Q: What does PBEsol give for Co3NiV8 (Pm-3m)?
A: The cell volume V is 165.4 Å³, the number of atoms in the cell is 12 and the volume per atom is 13.78 Å³.

Q: What does r2SCAN give for TiAlKO4 (I-4, tetragonal)?
A: The cell volume is 243.5 Å³, the number of atoms in the cell is 14 and the volume per atom is 17.39 Å³.

Q: What does SevenNet-0 (machine-learned potential) give for LiAgIn2Se4 (Aem2)?
A: The cell volume V is 903.3 Å³ and the number of atoms in the cell is 32.

Task: estimate the HISS result for Hf2Ge (I4/mcm, tetragonal).
Answer: unit-cell volume (Z = 4) 230.2 Å³ and volume per atom 19.18 Å³

Q: What does optPBE-vdW give for ScBiS (P4/nmm)?
A: The unit cell volume (6 atoms) is 145.1 Å³.

Q: What does GFN1-xTB (tight binding) give for Al4Ga4P7As (P3m1, trigonal)?
A: The unit-cell volume is 352.4 Å³ and the number of formula units Z is 1.

Task: estimate the r2SCAN result for TiBaF6 (P4_2/mcm, tetragonal).
Answer: unit cell volume (16 atoms) 252.0 Å³

Q: What does PBEsol give for Pd2ScYMg (I-4m2, tetragonal)?
A: The unit-cell volume (10 atoms) is 204.9 Å³.

Task: estimate the PBE0 result for W2TaEr2CsO12 (C2/c, monoclinic).
Answer: cell volume 1484 Å³ and number of formula units Z 4

Q: What does r2SCAN give for double perovskite TaInBa2O6?
A: The cell volume V is 573.2 Å³ and the number of formula units Z is 4.

Task: estimate the PBEsol result for NiBa2 (R-3m, rhombohedral).
Answer: unit-cell volume (hexagonal axes, Z = 3) 354.3 Å³

Task: estimate the r2SCAN result for Zr5Te4 (I4/m, tetragonal).
Answer: cell volume 457.9 Å³ and number of formula units Z 2

Q: What does SevenNet-0 (machine-learned potential) give for AuRu4Tb (F-43m, cubic)?
A: The cell volume V (Z = 4) is 408.2 Å³.

Q: What does optB88-vdW give for ordered CuS0.6Se0.4 (R3m, rhombohedral)?
A: The unit cell volume (hexagonal axes, 30 atoms) is 582.0 Å³ and the volume per atom is 19.40 Å³.

Q: What does r2SCAN give for BiCdPt (F-43m, cubic)?
A: The cell volume V is 282.1 Å³ and the number of formula units Z is 4.

Q: What does PBEsol give for Ba2Zn4Bi3P (C222)?
A: The cell volume (Z = 2) is 506.8 Å³.